First-principles data

compound & symmetry & theory & remark & result \\
\hline
K7Fe5S10 & C2/c & r2SCAN+rVV10 shifted to the HSE06 gap & - & theoretical absorption edge offset above E$_g$ 0.01 eV; lowest photon energy with direct absorption coefficient α$_{dir}$ ≥ 10 μm⁻¹ 2.97 eV; coefficient of direct absorption for 589 nm light 0.00 per μm; ideal solar cell efficiency for a 0.5 μm thick absorber with direct absorption only 12.3 % \\
FeNiPtCu & I$\bar{4}$m2 & DFT-r2SCAN & - & Fe 3d electron count per atom (filled states) 6.5; occupied Fe 3d band centre relative to E$_F$ -3.60 eV; Ni 3d electron count per atom (filled states) 8.9; occupied Ni 3d band centre relative to E$_F$ -1.87 eV; Pt 5d electron count per atom (filled states) 9.1; occupied Pt 5d band centre relative to E$_F$ -3.89 eV \\
Ca$_2$YNbO$_6$ & C2/m & DFT-r2SCAN & - & hole mass 8° off the ab-plane normal 3.4 m_0; b-axis hole effective mass 3.9 m_0; m$_h$ at 8° to [100] 5.5 m_0 \\
BiCrAsO$_6$ & C2 & r2SCAN+U & - & largest sphere-integrated spin magnetic moment 1.69 μB \\
Pd$_8$InGa$_2$ & Immm & DFT-r2SCAN & - & bare plasma frequency ω$_{pl}$ 4.92 eV; rms band velocity at the Fermi level 6.83 ×10⁵ m/s; ρλ 14.7 ×10⁻¹⁶ Ω m²; minimum plasma energy ħω_p 4.65 eV; ħω_p (max) 5.07 eV; best-axis ρλ 13.6 ×10⁻¹⁶ Ω m² \\
YAu$_2$Sn$_2$ & P4/nmm & DFT-PBEsol & - & E$_{form}$ -0.50 eV atom⁻¹ \\
fcc iridium & - & r2SCAN, from the Fermi surface & - & ⟨ω$_p$⟩ 10.85 eV \\
Li$_4$Fe$_2$WTeO$_{12}$ & P1 & r2SCAN+U & - & DOS effective mass m$_d$* of the conduction band 5.8 m_0; electron effective density of states (Nc) at room temperature 3.5e+20 cm⁻³; energy difference from the first conduction band to the next with the same spin 0.03 eV; hole eff. mass 3.3 m_0; hole DOS mass m$_{dh}$ 5.8 m_0; valence band effective density of states N$_v$ at room temperature 3.5e+20 cm⁻³ \\
Tl$_4$Nb$_2$S$_{11}$ & P$\bar{1}$ & vdW-DF-cx & - & unit-cell parameter a 7.678 Å; b 8.790 Å; lattice parameter c 13.142 Å; angle between the b and c axes 73.06 °; unit cell parameter beta 88.65 °; lattice angle γ 85.94 ° \\
cubic GaAs(110) covered by orthorhombic BaPdS$_2$(010) & - & r2SCAN+rVV10 & - & interfacial work of separation 0.536 J/m^2; closest atomic contact across the interface 2.46 Å; interface dipole potential step ΔV -1.96 eV \\
NiAl(110) on TiSi2(111) (C49 structure) & - & r2SCAN+rVV10 & this method failed its lab check & interfacial work of separation 2.56 J/m^2; work of adhesion (lesser of the work of separation and twice the metal surface energy) 2.56 J/m^2; contact angle 74 ° \\
V$_4$Mn$_2$Zn$_3$C$_3$ & C2/c & DFT-r2SCAN & - & cell volume per atom 11.7 Å³ per atom \\